Simulation summary

When MgGeN2 (magnesium germanium nitride) (I-42d) is calculated with DFT-LDA, the c13 is 144.2 GPa, the c33 is 188.6 GPa, the c44 is 140.9 GPa, the polycrystalline Poisson's ratio ν (Hill average) is 0.286, the polycrystalline longitudinal sound velocity is 7.810 km/s and the transverse sound velocity vt of the polycrystalline aggregate is 4.278 km/s.